DFT results

Y2CrS4 (Pca21), (100) surface, ending in S over 2 S by r2SCAN => magnetic moment within the atomic spheres of the uppermost Cr atoms 3.26 μB
intermetallic Rh2VSn(112) slab (#139), Rh2VSn-terminated, with Rh2VSn beneath by r2SCAN => magnetic moment within the atomic spheres of the uppermost V atoms 1.92 μB
cobalt phosphide CoP (#62), (011) facet, P-terminated, with Co beneath by r2SCAN => magnetic moment within the atomic spheres of the uppermost Co atoms 0.02 μB
SrFe3O(PO4)3(10-1) slab (#11), SrO-terminated, with P beneath by r2SCAN+U => magnetic moment within the atomic spheres of the uppermost Fe atoms 3.66 μB
Ba2YCu4O8 (Cmmm), (110) surface, ending in CuO over O by r2SCAN => magnetic moment within the atomic spheres of the uppermost Cu atoms 0.49 μB
Sr2MgRhO6 (I4/m), (101) surface, ending in half a plane of Mg over O by r2SCAN => magnetic moment within the atomic spheres of the uppermost Rh atoms 1.13 μB
Fe(BF4)2(110) slab (#12), F-terminated, with F and B beneath by r2SCAN+U+rVV10 => magnetic moment within the atomic spheres of the uppermost Fe atoms 3.49 μB
yttrium copper oxide Y2Cu2O5 (#62), (001) facet, CuO2-terminated, with Y2CuO3 beneath by r2SCAN => magnetic moment within the atomic spheres of the uppermost Cu atoms 0.56 μB
barium neodymium cobalt sulfide BaNd2CoS5 (#140), (101) facet, terminated by half a layer of S, with Nd beneath by r2SCAN (remark: 4f moments left out) => magnetic moment within the atomic spheres of the uppermost Co atoms 2.28 μB
intermetallic ZrFe2Zn20(100) slab (#227), terminated by half a layer of Fe2Zn2, with Zn beneath by r2SCAN => magnetic moment within the atomic spheres of the uppermost Fe atoms 2.96 μB
gold tin fluoride AuSnF6 (#2), (010) facet, F-terminated, with F and F beneath by r2SCAN+rVV10 => magnetic moment within the atomic spheres of the uppermost Au atoms 0.61 μB
niobium vanadium selenide Nb2VSe4 (#12), (100) facet, terminated by half a layer of V, with Se beneath by r2SCAN => magnetic moment within the atomic spheres of the uppermost V atoms 2.29 μB
trirutile CoSb2O6(001) slab, terminated by half a layer of CoO2, with SbO2 beneath by r2SCAN+U => magnetic moment within the atomic spheres of the uppermost Co atoms 2.42 μB
intermetallic VAuAl(100) slab (#129), VAuAl-terminated, with VAuAl beneath by r2SCAN => magnetic moment within the atomic spheres of the uppermost V atoms 2.05 μB
tin molybdenum oxide SnMoO2 (#12), (11-1) facet, O-terminated, with SnMo beneath by r2SCAN+rVV10 => magnetic moment within the atomic spheres of the uppermost Mo atoms 0.30 μB
Yb2O2Se(10-10) slab (#164), terminated by half a layer of Se, with YbO beneath by r2SCAN => magnetic moment within the atomic spheres of the uppermost Yb atoms 0.79 μB
samarium manganese aluminum sulfide Sm3MnAlS7 (#173), (11-20) facet, Sm-terminated, with SmS2 beneath by r2SCAN (remark: 4f moments left out) => magnetic moment within the atomic spheres of the uppermost Mn atoms 4.16 μB